cubic NbRh3 (Pm-3m, no. 221) was studied in r2SCAN meta-GGA, where its strongest Raman line efficiency equals 0 ×10⁻⁹ per cm per sr and its total Raman efficiency equals 0 ×10⁻⁹ per cm per sr.